First-principles data

## RaGeTeO6 (P-6c2, #188)
r2SCAN results
ab-plane hole mass: 2.9 m₀
hole eff. mass (c direction): 1.6 m₀

## RbBaYCl6 (P-31c)
r²SCAN+rVV10 results
ab-plane hole mass: 11 m₀
hole eff. mass (c direction): 2.4 m₀

## TlAuH2Cl8 (P-1, #2)
r²SCAN+rVV10 results
effective hole mass along a direction tilted 10° from the normal to the b–c plane: 2.1 m₀
hole effective mass mh* at 9° from [010]: 3.7 m₀
mh at 5° to the (001) plane normal: 42 m₀

## LaSe2I2 (P-1, #2)
r²SCAN+rVV10 results
hole effective mass at 5° from the a axis: 2.2 m₀
mh* at 14° from [1−11]: 4.3 m₀
mh at 23° to the (001) plane normal: 6.5 m₀

## KLiInAs2 (C2/m, #12)
r²SCAN+rVV10 results
hole effective mass along b: 0.11 m₀
mh* (11° from c): 0.60 m₀
effective hole mass along a direction tilted 11° from the normal to the b–c plane: 7.0 m₀

## Sr2InMoO6 (I4/mmm, #139)
r²SCAN+U results
ab-plane hole mass: 4.8 m₀
hole eff. mass (c direction): 11 m₀

## KIrS2 (R-3m, #166)
r2SCAN results
ab-plane hole mass: 0.81 m₀
hole eff. mass (c direction): 2.0 m₀

## TlCrSnBr6 (P312)
r²SCAN+U+rVV10 results
ab-plane hole mass: 4.5 m₀
hole eff. mass (c direction): 6.0 m₀

## orthorhombic germanium disulfide
r²SCAN+rVV10 results
hole mass along the a-axis: 6.6 m₀
hole eff. mass (c direction): 7.5 m₀
hole effective mass along b: 10 m₀

## RbTlW2O8 (P-3m1, #164)
r2SCAN results
ab-plane hole mass: 4.2 m₀
hole eff. mass (c direction): 5.1 m₀

## Rb2PdF6 (P63mc, #186)
r2SCAN results
ab-plane hole mass: 23 m₀

## TlGeAsO6 (P312)
r2SCAN results
ab-plane hole mass: 14 m₀
hole eff. mass (c direction): 2.5 m₀

## AgTeO4 (P21/c, #14)
r2SCAN results
mh at 5° to the (001) plane normal: 2.1 m₀
hole effective mass along b: 2.7 m₀
hole effective mass at 5° from the a axis: 13 m₀

## C24H32N6NiO12 (P-1)
r²SCAN+rVV10 results
hole eff. mass (c direction): 2.8 m₀
effective mass of holes at 3° to the ac-plane normal: 14 m₀

## C2H6MgO6 (magnesium formate dihydrate) (Pbca, #61)
r²SCAN+rVV10 results
hole effective mass along b: 2.5 m₀
hole eff. mass (c direction): 11 m₀
hole mass along the a-axis: 24 m₀